- Ga2AlP2N (I-4m2): mBJ hole effective mass mh* harmonically averaged over directions 0.387 m_0
- ScIrGa4 (Cmcm): r²SCAN interband ε2 at 3 eV 19, interband ε2 at 5 eV 9.7
- A15 V3Co: r²SCAN phonon cutoff energy 46 meV
- Sr3Te2S (P-3m1), at 600 K: r2SCAN+rVV10 intragranular κ_lat along the a axis (grain size 100 nm) 1.5 W/mK, κL ∥ b (within one 100 nm grain) 1.5 W/mK, single-grain lattice thermal conductivity κl (c axis, 100 nm grain) 1.7 W/mK
- Na2CdFeCl6 (P1): r2SCAN+U ΔEf -1.58 eV atom⁻¹
- KNiGa2(PO4)3·2H2O (C2/c): r2SCAN+U net magnetization 0.082 T
- NiRu2Ir6 (C2/m): r²SCAN absolute value of the nuclear quadrupole coupling constant of ruthenium 21.4 MHz, maximum ruthenium nuclear quadrupole resonance (NQR) frequency 6.41 MHz
- PtSeS (P21/m): r2SCAN+rVV10 elastic constant C46 -15.1 GPa
- LaPbSbO6 (P312), +1% biaxial strain in the (11-20) plane: DD-RSH-CAM theoretical band gap 4.99 eV
- In5P3S3 (Pmm2): r2SCAN+rVV10 K0 43 GPa
- BiSb3Te4Br4 (Cm): r2SCAN+D4 (remark: doubtful: it includes the strain energy of another functional's geometry) ΔEf -0.50 eV atom⁻¹
- HgZnSn2Bi4 (I-4): LDA (remark: without LO-TO splitting) ω_max(Γ) 168 cm^-1
- Ag2TeI4 (I4/m), -1.6% biaxial strain in the (100) plane: r²SCAN lowest zone-center optical phonon frequency (negative if imaginary) 33.95 cm^-1
- Ce3UO8 (R-3m): r2SCAN+U net magnetization 0.17 μ_B/atom
- gamma′-GaSe (R-3m), freestanding sheet, 3 layers: r2SCAN+D3(BJ) cleavage energy 0.27 J m-2
- C10H6Br4Cl2CuN2 (C2/c): r2SCAN+rVV10 hole effective mass along b 7.9 m_0, hole effective mass along [100] 8.4 m_0
- SrAu2Si2 (I4/mmm): r²SCAN ε1 at 633 nm 1.9, ε2 at 633 nm 11
- Zn3CoSe4 (Pmc21): HSE06 theoretical minimum direct band gap 2.78 eV, theoretical band gap with SOC 2.77 eV
- MgHf2N3 (Pnma): r²SCAN reflectance at 450 nm 9 %, reflectance at 550 nm 28 %, reflectance at 633 nm 50 %, reflectance at 650 nm 54 %
- LiBeN (P21/c), Co on Li's site: r2SCAN with HSE06 band edges ZPL (h⁺ capture at q = 0) 2.09 eV, relaxation energy for hole capture in charge state 0 0.82 eV, mean energy of the phonons coupled to hole capture by a centre of charge 0 68 meV, S (Huang–Rhys, lower bound) for h⁺ capture at q = 0 12.1, crossing-point barrier for nonradiative multiphonon hole capture by the center in charge state 0 0.49 eV, peak photon energy emitted if hole capture by the 0 charge state is radiative 1.27 eV
- KNiF2Cl2 (P4/mmm), on the lattice of KTiF2Cl2: r2SCAN-L average DOS within approximately ±0.2 eV of the Fermi level 0.248 states/eV per atom
- GeRuTe (P21/c), at 600 K: r²SCAN phonon frequency below which 50% of the heat is carried 73 cm^-1, phonon frequency below which 90% of the heat is carried 152 cm^-1
- ScZnGaO4 (Imma): PBEsol K0 170 GPa
- SnSi (F-43m): r²SCAN volume per atom 27.2 Å³/atom
- Ag2Ti4O9 (C2/m), vacant Ag site, site 4i at 0.02 0 0.38, in equilibrium with the phases into which the crystal would decompose: r2SCAN with HSE06 band edges (remark: further charges may be stable) formation energy (EF = Eg/2) -0.15 eV
- Bi14Mo5O36 (C2), positive charge carriers (holes): r2SCAN + spin-orbit coupling (remark: The holes are so heavy that they may hop rather than move in bands, which the calculation assumes) thermopower at room temperature for a doping level of 1e+18 cm⁻³ 748 uV/K, thermopower at room temperature for a doping level of 1e+19 cm⁻³ 549 uV/K, thermopower at room temperature for a doping level of 1e+20 cm⁻³ 351 uV/K, thermopower at room temperature for a doping level of 1e+21 cm⁻³ 152 uV/K
- PdIrO4 (P2/m): r²SCAN Pd 4d partial density of states at the Fermi level per eV per Pd atom 0.28, Ir 5d partial density of states at the Fermi level per eV per Ir atom 0.30, O 2p partial density of states at the Fermi level per eV per O atom 0.11
- Cs3TbF6 (Fm-3m), positive charge carriers (holes): HSE06 peak thermoelectric power factor per relaxation time at room temperature 120 ×10¹⁰ W/(m K² s), peak thermoelectric power factor per relaxation time at 600 K 150 ×10¹⁰ W/(m K² s), peak thermoelectric power factor per relaxation time at 900 K 150 ×10¹⁰ W/(m K² s)
- La2Al2SeS3 (Pm): r²SCAN average ε∞ 11.09, orientationally averaged refractive index in the long-wavelength limit 3.330
- BaSrCuSi3 (Fmmm): r²SCAN ρλ figure of merit along the worst transport axis 138 ×10⁻¹⁶ Ω m²
- Sn4SbAs2 (Ama2): HSE06 theoretical band gap 0.00 eV
- InPO2S2 (P1), on the lattice of GaPO2S2: PBEsol theoretical band gap 2.15 eV